A15 triniobium tin [Pm-3n] was studied in GGA-PBE, where its cell volume (Z = 2) equals 150.3 Å³.

Within GGA-PBEsol, Ba3SrAu2O4I2 [Cm] is found to have a volume of the conventional unit cell of 643.8 Å³ and a number of formula units Z of 2.

Within r2SCAN meta-GGA, La2AlI3 [P4/nmm] is found to have a unit-cell volume of 428.3 Å³ and a number of formula units Z of 2.

Cd3Be2Te5 [R3m] was studied in GGA-PBEsol, where its unit cell volume (hexagonal axes) equals 876.5 Å³ and its number of atoms in the cell equals 30.